First-principles data

When cubic ordered Zr₀.₂₅Ti₀.₇₅N (space group Pm3̄m, #221) (600 K) is calculated with DFT (r2SCAN), the force from third-order IFCs as % of that from second-order IFCs at classical thermal displacements is 16, the 4ph percentage of the scattering rate of heat-carrying modes is 20 and the percent of lattice heat conduction due to interband phonon tunneling is 5.

We ran DFT (r2SCAN) on monoclinic InNb₃Sn (space group P2₁/m, #11) and found that its zz component of the In electric-field-gradient tensor in its principal axis system is -11.2 ×10²¹ V/m², its indium electric field gradient (EFG) asymmetry parameter is 0.38, its size of the In NMR quadrupolar coupling C_Q is 209 MHz, its In NQR frequency ν_NQR (highest line) is 34.4 MHz, its zz component of the Sn electric-field-gradient tensor in its principal axis system is -12.7 ×10²¹ V/m² and its tin electric field gradient (EFG) asymmetry parameter is 0.94.

We ran DFT (r2SCAN) on tetragonal B₂PRu₅Zr₂ (space group P4/mbm, #127) and found that its occupation n_3p per P atom is 3.4 and its P 3p-band center vs. E_F (occupied states) is -5.21 eV.

We ran DFT (r2SCAN) on a hydrogen-for-oxygen substitution (H(O)) in amorphous InGaZnO4 (averaged over sites, EF = E_VBM, relative to H2 and O2 molecules) (remark: the same calculation in HSE06 failed its lab check; a learned potential made the glass; only 1 of 6 sites gave a value) and found that its formation energy in charge state -1 is 6.61 eV.

When monoclinic C₄H₁₄Br₂CoN₂O₆ (space group P2₁/c, #14) is calculated with hybrid DFT (HSE06), the calculated band-gap energy is 4.75 eV.

When Ti3Pd5 (space group P4/mmm) is calculated with DFT (r2SCAN), the density of states at the Fermi level is 0.57 per eV per atom.

When rhombohedral BiInSe₃ (space group R3m, #160) is calculated with r2SCAN with spin–orbit coupling (remark: The undoped crystal's own electrons and holes change the coefficient by 10 μV/K or more up to 10¹⁸ per cm³ at 600 K and up to 10¹⁹ at 900 K, and the second set's often at heavier doping and lower temperature too. Those values hang on the gap, and on giving electrons and holes the same relaxation time. r2SCAN usually makes a gap too narrow. HSE06 gives these bands a gap of 0.64 eV), the intrinsic Seebeck coefficient at 900 K is -42 μV K⁻¹.

We ran DFT (r2SCAN) on tetragonal AgCaF₄ (space group I4/mcm, #140) and found that its net spin moment is 0.00 μB/atom.

We ran r2SCAN and r2SCAN+rVV10 on orthorhombic Au₂O₇Se₂ (space group Pba2, #32) and found that its largest electro-optic tensor element r_ij is 1.57 pm/V, its (n³r)_max is 15.3 pm/V and its largest n³r divided by the dielectric constant along the field is 2.86 pm/V.

We ran sX-LDA on trigonal F₆MoPb (space group P312, #149) (+1.5% strain applied along the [0001] axis) and found that its net spin moment is 0.25 μB/atom.

When orthorhombic AlKSb₄ (space group Pnma, #62) is calculated with r2SCAN+rVV10, the occupation n_3p per K atom is 6.0, the VBM-referenced center of mass of the occupied K 3p partial DOS is -14.73 eV, the occupation n_3p per Al atom is 2.0, the occupation n_5s per Sb atom is 1.7, the VBM-referenced center of mass of the occupied Sb 5s partial DOS is -9.03 eV and the occupation n_5p per Sb atom is 3.4.

When Ir2Cu3Zn3 (space group Pmmm) is calculated with DFT (r2SCAN), the mean net atomic charge of Ir from Bader analysis is -0.82 e, the mean net atomic charge of Cu from Bader analysis is 0.11 e and the mean net atomic charge of Zn from Bader analysis is 0.44 e.

We ran r2SCAN+rVV10 on tetragonal Bi₃TeY₄ (space group I4/mmm, #139) and found that its ρ is 7.53 g/cm^3, its E_compound − E_competing phases is -1 meV/atom, its cohesive energy is 4.71 eV per atom and its Fermi-level density of states is 0.25 per eV per atom.

When tetragonal Fe₂Ni₉Sn (space group P4/mmm, #123) is calculated with DFT (r2SCAN), the mean net atomic charge of Fe from Bader analysis is 0.53 e, the mean net atomic charge of Ni from Bader analysis is -0.18 e and the mean net atomic charge of Sn from Bader analysis is 0.54 e.

When orthorhombic AlMgRbS₃ (space group Cmcm, #63) is calculated with DFT (r2SCAN), the hull distance is 45 meV/atom, the cohesive energy is 4.02 eV per atom and the ρ is 2.66 g/cm^3.

We ran DFT (r2SCAN) on monoclinic Ag₂F₅Pd (space group C2/c, #15) and found that its highest phonon frequency ω_max is 563 cm⁻¹, its highest LO phonon frequency at Γ is 550 cm⁻¹, its average phonon frequency is 212 cm⁻¹, its θ_D (from mean phonon frequency) is 406 K, its largest gap in the phonon spectrum is 37 cm⁻¹ and its zero-point energy is 39.4 meV/atom.

We ran r2SCAN+rVV10 on triclinic Se₄SiTe₈Zn₁₁ (space group P1, #1) and found that its bulk modulus B is 49 GPa.

We ran r2SCAN+rVV10 with HSE06 band edges on the V_Te defect in monoclinic LaSb₃Te₆ (space group P2₁/m, #11) (at (0.13, 0.25, 0.48), Wyckoff 2e, for the growth condition that minimizes the defect's E_f) (remark: further charges may be stable) and found that its formation energy in the +2 charge state with the Fermi level at the valence band maximum is 0.76 eV, its formation energy in the +1 charge state with the Fermi level at the valence band maximum is 1.24 eV and its formation energy in the 0 charge state with the Fermi level at the valence band maximum is 1.32 eV.

When holes in GaMoO4F (space group P4/nmm) is calculated with HSE06 with spin–orbit coupling, the maximum PF/τ at 300 K is 7.4 ×10¹⁰ W/(m K² s), the maximum PF/τ at 600 K is 22 ×10¹⁰ W/(m K² s) and the maximum PF/τ at 900 K is 30 ×10¹⁰ W/(m K² s).

We ran SG4 on trigonal ordered Ta₀.₂₅Nb₁.₇₅N (space group P3m1, #156) and found that its electronic density of states near the Fermi level (within about 0.4 eV) is 0.428 states/eV per atom.

When orthorhombic Ag₂CdS₄Si (space group Pmn2₁, #31) ((010) plane strained biaxially by +0.8%) is calculated with DFT (r2SCAN), the cell volume per atom is 22.4 Å³/atom.

When tetragonal CuGa₂Ti₃ (space group P4/mmm, #123) is calculated with DFT (r2SCAN), the occupation n_3d per Ti atom is 3.0, the Ti 3d-band center vs. E_F (occupied states) is -1.58 eV, the occupation n_3d per Cu atom is 9.6, the Cu 3d-band center vs. E_F (occupied states) is -3.38 eV, the occupation n_4s per Ga atom is 1.1 and the Ga 4s-band center vs. E_F (occupied states) is -6.98 eV.

We ran DFT-PBEsol on the neutral V_Si defect (site 1 of 3) in monoclinic CGe₂Si₃ (space group Cm, #8) (36-site supercell) and found that its electronic density of states near the Fermi level (within about 0.4 eV) is 0.189 states/eV per atom.

We ran DFT (r2SCAN) on monoclinic AgF₄OV (space group P2₁/c, #14) and found that its calculated band-gap energy is 1.80 eV.

When ZnFeGe2O6 (space group C2/c) is calculated with r2SCAN+U, the Neel temperature is 20 K, the T_MFA is 39 K, the Curie–Weiss θ is 24 K, the magnon bandwidth is 8.9 meV, the spin-wave velocity along the fastest direction is 0.87 km/s and the lowest magnon velocity is 0.59 km/s.

We ran r2SCAN+rVV10 on rhombohedral S₉Sb₈ (space group R3̄m, #166) and found that its NN Sb–S separation is 2.67 Å and its first-neighbor distance r(Sb–Sb) is 2.83 Å.

When monoclinic AsCCs₂MnO₇ (space group P2₁/m, #11) is calculated with hybrid DFT (HSE06), the calculated min. direct gap is 3.55 eV.

When Ac2MnN4 (space group P21/m) is calculated with DFT (r2SCAN), the NN Mn–N separation is 1.70 Å and the NN Ac–N separation is 2.62 Å.

We ran HSE06 with spin–orbit coupling on hole transport in cubic HPd₃Tl (space group Pm3̄m, #221) and found that its absolute Seebeck coefficient S(T = 600 K) at doping level N = 1e+18 cm⁻³ is 15 μV K⁻¹, its absolute Seebeck coefficient S(T = 600 K) at doping level N = 1e+19 cm⁻³ is 15 μV K⁻¹, its absolute Seebeck coefficient S(T = 600 K) at doping level N = 1e+20 cm⁻³ is 15 μV K⁻¹ and its absolute Seebeck coefficient S(T = 600 K) at doping level N = 1e+21 cm⁻³ is 16 μV K⁻¹.

When CuTi2(PO4)3 (space group R-3c) is calculated with DFT (r2SCAN), the shear modulus μ is 52.3 GPa, the Young's modulus is 138 GPa, the Poisson coefficient is 0.32, the ρ is 3.33 g/cm^3, the K is 127 GPa and the universal anisotropy factor A_U is 0.60.

We ran r2SCAN+U on MnSeO4 (space group Pnma) and found that its net spin moment is 0.00 μB/atom.

We ran DFT (r2SCAN) on rhombohedral IrLa₂Ni₃ (space group R3̄m, #166) and found that its ε_2^inter(3 eV) is 22 and its ε_2^inter(5 eV) is 8.9.